{"compound": "IrCoCrW", "space_group": "#47", "method": "DFT (r2SCAN)", "remark": "metallic, and in good metals electrons carry most of the heat", "bulk over shear modulus": 1.67, "longitudinal sound speed [km/s]": 5.11, "transverse sound speed [km/s]": 2.95, "mean sound speed [km/s]": 3.28, "Debye temperature [K]": 413, "minimum lattice thermal conductivity [W/(m K)]": 1.1}
{"compound": "MgPd4GaAl2", "space_group": "R-3m", "method": "DFT (r2SCAN)", "remark": "metallic, and in good metals electrons carry most of the heat", "bulk over shear modulus": 3.02, "longitudinal sound speed [km/s]": 5.11, "transverse sound speed [km/s]": 2.45, "mean sound speed [km/s]": 2.75, "Debye temperature [K]": 336, "minimum lattice thermal conductivity [W/(m K)]": 0.93}
{"compound": "Mn12Dy2P7", "space_group": "#174", "method": "DFT (r2SCAN)", "remark": "metallic, and in good metals electrons carry most of the heat", "bulk over shear modulus": 1.14, "longitudinal sound speed [km/s]": 5.35, "transverse sound speed [km/s]": 3.40, "mean sound speed [km/s]": 3.74, "Debye temperature [K]": 461, "minimum lattice thermal conductivity [W/(m K)]": 1.2}
{"compound": "Sc2ON", "space_group": "#15", "method": "DFT (r2SCAN)", "remark": "metallic, and in good metals electrons carry most of the heat", "bulk over shear modulus": 1.36, "longitudinal sound speed [km/s]": 9.43, "transverse sound speed [km/s]": 5.74, "mean sound speed [km/s]": 6.34, "Debye temperature [K]": 845, "minimum lattice thermal conductivity [W/(m K)]": 2.3}
{"compound": "AgY2O2", "space_group": "#139", "method": "DFT (r2SCAN)", "remark": "metallic, and in good metals electrons carry most of the heat", "bulk over shear modulus": 2.27, "longitudinal sound speed [km/s]": 4.77, "transverse sound speed [km/s]": 2.51, "mean sound speed [km/s]": 2.81, "Debye temperature [K]": 318, "minimum lattice thermal conductivity [W/(m K)]": 0.79}
{"compound": "Zn2MgTeO6", "space_group": "#15", "method": "DFT (r2SCAN)", "bulk over shear modulus": 2.52, "longitudinal sound speed [km/s]": 6.38, "transverse sound speed [km/s]": 3.25, "mean sound speed [km/s]": 3.64, "Debye temperature [K]": 482, "minimum lattice thermal conductivity [W/(m K)]": 1.4}
{"compound": "RuOCl2", "space_group": "#71", "method": "r²SCAN+rVV10", "bulk over shear modulus": 1.46, "longitudinal sound speed [km/s]": 4.94, "transverse sound speed [km/s]": 2.96, "mean sound speed [km/s]": 3.27, "Debye temperature [K]": 371, "minimum lattice thermal conductivity [W/(m K)]": 0.87}
{"compound": "Al4Ga4La3", "space_group": "#71", "method": "DFT (r2SCAN)", "remark": "metallic, and in good metals electrons carry most of the heat", "bulk over shear modulus": 1.39, "longitudinal sound speed [km/s]": 5.16, "transverse sound speed [km/s]": 3.13, "mean sound speed [km/s]": 3.45, "Debye temperature [K]": 365, "minimum lattice thermal conductivity [W/(m K)]": 0.80}
{"compound": "MoNbTa4", "space_group": "#12", "method": "DFT (r2SCAN)", "remark": "metallic, and in good metals electrons carry most of the heat", "bulk over shear modulus": 3.64, "longitudinal sound speed [km/s]": 4.43, "transverse sound speed [km/s]": 1.99, "mean sound speed [km/s]": 2.24, "Debye temperature [K]": 257, "minimum lattice thermal conductivity [W/(m K)]": 0.69}
{"compound": "HfZnGa", "space_group": "P63/mmc", "method": "DFT (r2SCAN)", "remark": "metallic, and in good metals electrons carry most of the heat", "bulk over shear modulus": 1.48, "longitudinal sound speed [km/s]": 4.83, "transverse sound speed [km/s]": 2.88, "mean sound speed [km/s]": 3.19, "Debye temperature [K]": 372, "minimum lattice thermal conductivity [W/(m K)]": 0.91}
{"compound": "Pd2Se", "space_group": "C2/c", "method": "DFT (r2SCAN)", "remark": "metallic, and in good metals electrons carry most of the heat", "bulk over shear modulus": 4.67, "longitudinal sound speed [km/s]": 4.15, "transverse sound speed [km/s]": 1.69, "mean sound speed [km/s]": 1.91, "Debye temperature [K]": 224, "minimum lattice thermal conductivity [W/(m K)]": 0.65}
{"compound": "InMgSc", "space_group": "#194", "method": "DFT (r2SCAN)", "remark": "metallic, and in good metals electrons carry most of the heat", "bulk over shear modulus": 1.42, "longitudinal sound speed [km/s]": 5.15, "transverse sound speed [km/s]": 3.11, "mean sound speed [km/s]": 3.44, "Debye temperature [K]": 364, "minimum lattice thermal conductivity [W/(m K)]": 0.80}
{"compound": "CaBe2Ge2-type Ir2CeSi2", "method": "DFT (r2SCAN)", "remark": "metallic, and in good metals electrons carry most of the heat", "bulk over shear modulus": 2.20, "longitudinal sound speed [km/s]": 5.02, "transverse sound speed [km/s]": 2.67, "mean sound speed [km/s]": 2.98, "Debye temperature [K]": 345, "minimum lattice thermal conductivity [W/(m K)]": 0.87}
{"compound": "In2Sr3As4", "space_group": "#15", "method": "r²SCAN+rVV10", "bulk over shear modulus": 1.79, "longitudinal sound speed [km/s]": 3.98, "transverse sound speed [km/s]": 2.25, "mean sound speed [km/s]": 2.50, "Debye temperature [K]": 243, "minimum lattice thermal conductivity [W/(m K)]": 0.50}
{"compound": "Ag2SbTe2Se", "space_group": "Cmc21", "method": "r²SCAN+rVV10", "remark": "metallic, and in good metals electrons carry most of the heat", "bulk over shear modulus": 4.50, "longitudinal sound speed [km/s]": 2.02, "transverse sound speed [km/s]": 0.83, "mean sound speed [km/s]": 0.94, "Debye temperature [K]": 91, "minimum lattice thermal conductivity [W/(m K)]": 0.22}
{"compound": "Te3Cl2", "space_group": "P21/c", "method": "r²SCAN+rVV10", "bulk over shear modulus": 1.61, "longitudinal sound speed [km/s]": 2.67, "transverse sound speed [km/s]": 1.56, "mean sound speed [km/s]": 1.73, "Debye temperature [K]": 164, "minimum lattice thermal conductivity [W/(m K)]": 0.33}